HSE06 hybrid DFT predicts that Fe2La2SiGe3 (space group #1) (remark: doubtful: it includes the strain energy of another functional's geometry) has an energy relative to the ordered Pm structure of 35.53 meV per atom.